- YPt2Ge (P63/mmc): PBEsol conventional cell volume (8 atoms) 145.8 Å³, volume per atom 18.23 Å³